Simulation summary

Compound, Space group, Case, Functional, Adsorption energy of whole N2 in RPBE [eV]
V2OsB2, Pmmn, (001) surface, RPBE, -0.86